With PBEsol+DMFT, we obtain for trigonal CuWS₂Se₂ [P3̄m1] a γel of 17.808 mJ/(mol K²).
With PBEsol+DMFT, we obtain for hexagonal Ta₂VN₃ [P6̄2c] a γel of 2.520 mJ/(mol K²).